[DFT (r2SCAN)] Sr2MgPt3As4 (P-4m2, No. 115): mean atoms-in-molecules (AIM) charge on Sr = 1.44 e, mean atoms-in-molecules (AIM) charge on Mg = 1.61 e, mean atoms-in-molecules (AIM) charge on Pt = -0.86 e, mean atoms-in-molecules (AIM) charge on As = -0.48 e
[r2SCAN+rVV10] BaMg2P2 (P-3m1, No. 164), at a temperature of 300 K: frequency at which the normalised accumulated lattice thermal conductivity for 100 nm crystallites reaches 50% = 88 cm^-1, frequency at which the normalised accumulated lattice thermal conductivity for 100 nm crystallites reaches 90% = 214 cm^-1
[r2SCAN+rVV10] KNa3Br4 (Cmmm): ΔEf = -1.8 eV per atom
[DFT (r2SCAN)] IrGaSn (I4/mmm, No. 139): density of states at the Fermi level with spin-orbit coupling = 0.34 per eV per atom
[r2SCAN+rVV10 with HSE06 band edges] 2D heterostructure ZrSeS/PtSeTe (remark: unreliable, as it has next to no gap): conduction-band edge of the top layer above that of the bottom layer = -0.965 eV
[r2SCAN+rVV10 with HSE06 band edges] InAsS3 (Cmc21, No. 36), Se_As center (remark: further charges may be stable): transition level (-/+) above Ev = 0.66 eV, transition level (-/+) below Ec = 0.83 eV
[DFT (r2SCAN)] double perovskite La2MgRhO6, (010) surface, terminated by 2 O, with La beneath: work function φ = 5.1 eV
[r2SCAN+rVV10] Rb2CaPbCl6 (P21/c): energy separation between the two highest valence bands = 0.00 eV
[DFT (r2SCAN)] Sr2Si3 (Cmcm, No. 63): cell volume per atom = 25 Å³/atom
[DFT (r2SCAN)] Ca2Pd6Sb3 (P-62m, No. 189): n(Pd 4d) per atom summed over filled states = 9.4, occupied Pd 4d band center relative to the Fermi level = -2.94 eV, n(Sb 5s) per atom summed over filled states = 1.6, occupied Sb 5s band center relative to the Fermi level = -10.10 eV, n(Sb 5p) per atom summed over filled states = 3.7, occupied Sb 5p band center relative to the Fermi level = -3.59 eV
[DFT (r2SCAN)] CaPt2Al9 (I41/amd, No. 141): ε2 at 0.5 eV excluding the intraband (Drude) term = 96, ε2 at 0.75 eV excluding the intraband (Drude) term = 72, ε2 at 1 eV excluding the intraband (Drude) term = 61, ε2 at 1.25 eV excluding the intraband (Drude) term = 47, ε2 at 1.5 eV excluding the intraband (Drude) term = 39, ε2 at 2 eV excluding the intraband (Drude) term = 30
[hybrid DFT (HSE06)] LaCeBr6 (P-6, No. 174): maximum absolute site-projected moment within Ce spheres = 0.99 μB
[r2SCAN + SOC] AuPF6 (Fm-3m, No. 225): energy separation of the spin-split valence bands = 0.00 meV, k-linear spin-splitting coefficient of the valence band = 0.00 eV Å, spin-splitting energy ΔE (CB) = 0.00 meV, conduction-band spin-splitting constant α = 0.00 eV Å
[hybrid DFT (HSE06)] MgNi4Sb (F-43m): calculated band gap = 0.0 eV
[DFT (r2SCAN)] MgO (Fm-3m): rigidity modulus = 135 GPa, Young's modulus (Y) = 319 GPa [measured: shear modulus 130.8 GPa, Young's modulus 300 GPa (298 K)]
[r2SCAN+rVV10] Li3AtBr2 (Cc, No. 9): calculated Eg^dir = 4.22 eV, calculated Eg (with SOC) = 3.61 eV, calculated minimum direct band gap with spin-orbit coupling = 3.61 eV
[rev-vdW-DF2] A7 P (R-3m, No. 166), ε_biax = -1% in the (0001) plane: DOS near EF (about ±0.2 eV) = 0.168 states/eV per atom, average vF = 6.456 10⁵ m/s, energy relative to the unstrained structure = 1.907 meV per atom, mean in-plane normal stress in the tension-positive convention = -1.774 GPa
[r2SCAN+rVV10] ordered Sr0.25Ca0.75Cu (P3m1, No. 156): minimum Cu–Cu interatomic distance = 2.41 Å, nearest-neighbour Ca–Cu distance = 3.01 Å, nearest-neighbour Sr–Cu distance = 3.17 Å
[DFT (r2SCAN)] Sr3Cu11 (Immm): DOS(EF) = 0.34 per eV per atom
[DFT (r2SCAN)] TlVAsO6 (C2, No. 5): magnetic moment per atom = 0.0 μB per atom
[DFT (r2SCAN)] ScPd2Sn2 (Pmmn, No. 59): wavelength of the dip in reflectivity = 410 nm, reflectance at the dip = 43 %
[DFT (r2SCAN)] YCu4P3 (P4/nmm): average Bader volume of Y = 14.7 Å3, average Bader volume of Cu = 12.2 Å3, average Bader volume of P = 17.8 Å3
[r2SCANh] CaZrN2 (R-3m, No. 166): calculated Eg^dir = 2.10 eV, calculated Eg (with SOC) = 1.39 eV, ρ_calc = 5.00 g/cm3, signed distance to the hull of all other phases (positive above) = -171 meV per atom
[HSE06 + SOC] AgCuO2 (C2/m, No. 12), electrons: absolute Seebeck coefficient S(T = 900 K) at doping level N = 1e+18 cm⁻³ = -141 uV/K, absolute Seebeck coefficient S(T = 900 K) at doping level N = 1e+19 cm⁻³ = -424 uV/K, absolute Seebeck coefficient S(T = 900 K) at doping level N = 1e+20 cm⁻³ = -380 uV/K, absolute Seebeck coefficient S(T = 900 K) at doping level N = 1e+21 cm⁻³ = -188 uV/K